DFT results

Formula  Space group  Functional  Result
Al5 Pt2 Ta1  I4/mmm, tetragonal  HSE06  unit cell volume 245.2 Å³; number of atoms in the cell 16; volume per atom 15.32 Å³
F12 Hg1 Mg3 Rb2  R-3m, rhombohedral  r²SCAN  cell volume V (hexagonal axes) 843.5 Å³; number of atoms in the cell 54; volume per atom 15.62 Å³
Ir3 Ti2  I4/mmm, tetragonal  r²SCAN  volume of the unit cell 148.5 Å³; number of atoms in the cell 10
Nb2IrPt5  I4/mmm  HSE06  unit cell volume 245.6 Å³; number of atoms in the cell 16; volume per atom 15.35 Å³